DFT results

| formula | symmetry | functional | result |
|---|---|---|---|
| Ta6MoW4Co | Imm2 | EAM (force field) | unit cell volume (Z = 2) 396.5 Å³ |
| TaBr2F2 | Immm | r2SCAN+rVV10 | cell volume 423.4 Å³; number of formula units Z 4; volume per atom 21.17 Å³ |
| cubic silver oxide | - | PBEsol | unit cell volume (Z = 2) 104.3 Å³; volume per atom 17.39 Å³ |
| MgZn5Sb4 | P-42m | LDA | cell volume 244.9 Å³; number of atoms in the cell 10 |
| Cs3CuOTe | P2_1/m | r2SCAN | cell volume V 468.7 Å³; number of atoms in the cell 12 |
| K2Na4Mn3O6 | C2/c | PBE+U | unit cell volume 942.0 Å³; number of atoms in the cell 60 |
| CaLa31 | Pm-3m | r2SCAN | conventional cell volume (32 atoms) 1232 Å³ |
| Si3Ge2Sn | P3m1 | LDA | unit-cell volume 267.3 Å³; number of atoms in the cell 12 |
| MoSSe | Pmma | HSE06+D3 | cell volume V 227.3 Å³; number of formula units Z 4 |
| LiFeTiO4 | Imma | r2SCAN+U | cell volume V 296.5 Å³; number of atoms in the cell 28 |
| Mn3CuO4 | R-3m | PBEsol | volume of the unit cell (hexagonal axes) 239.7 Å³; number of atoms in the cell 24 |
| MnIn2F6 | Imma | r2SCAN+rVV10 | unit cell volume 657.7 Å³; number of atoms in the cell 36; volume per atom 18.27 Å³ |
| MnAl5(PO4)6 | F222 | r2SCAN | cell volume V (Z = 8) 6889 Å³ |
| RhSn2 | Fm-3m | r2SCAN | unit cell volume 255.6 Å³; number of formula units Z 4 |
| violarite (FeNi2S4) | Fd-3m | PBEsol | volume of the conventional unit cell (56 atoms) 789.9 Å³; volume per atom 14.11 Å³ |
| Al4GaNP4 | Imm2 | GFN1-xTB (tight binding) | unit cell volume (Z = 2) 394.4 Å³; volume per atom 19.72 Å³ |
| CrSi2-type niobium digermanide | - | PBE | unit-cell volume (Z = 3) 148.0 Å³ |
| Lu2Ni2Al | Immm | HSE06 | cell volume V 178.1 Å³; number of atoms in the cell 10 |
| TiMoCo2Si2 | Pmc2_1 | PET-OMat-S+D3(BJ) (machine-learned potential) | conventional cell volume (Z = 2) 148.0 Å³ |
| AgGa3 | P4/mmm | HSE06 | unit cell volume 71.18 Å³; number of formula units Z 1; volume per atom 17.80 Å³ |
| CsNaI2 | P4/nmm | r2SCAN+D4 | cell volume V 378.0 Å³; number of formula units Z 2 |
| L12 Ni3Ge | - | PW91 | volume of the unit cell (4 atoms) 45.95 Å³ |
| perovskite RbUO3 | - | HSE06 | unit-cell volume 80.43 Å³; number of atoms in the cell 5; volume per atom 16.09 Å³ |
| CaY2Cu2Al7 | R-3m | r2SCAN | unit-cell volume (hexagonal axes, 36 atoms) 668.2 Å³ |
| BaSb | P6_3/mmc | MACE-MPA-0 (machine-learned potential) | cell volume V 171.1 Å³; number of atoms in the cell 4; volume per atom 42.78 Å³ |
| Re3N | P-6m2 | PBEsol | unit cell volume 48.51 Å³; number of atoms in the cell 4 |
| In2V2O7 | C2/m | PET-OMat-S (machine-learned potential) | volume of the unit cell (22 atoms) 307.9 Å³ |
| La18OTe35 | Pm | r2SCAN | conventional cell volume 1745 Å³; number of formula units Z 1; volume per atom 32.32 Å³ |
| LiMo2O4 | Imma | r2SCAN+U+rVV10 | cell volume V (Z = 4) 328.2 Å³; volume per atom 11.72 Å³ |
| hexagonal cesium magnesium chloride | - | PBE | volume of the conventional unit cell 301.0 Å³; number of atoms in the cell 10 |
| monoclinic copper germanium sulfide | - | HSEsol | unit cell volume 431.0 Å³; number of formula units Z 4 |
| 4H diamond (carbon) | P6_3/mmc | LDA | unit cell volume 44.19 Å³; number of atoms in the cell 8 |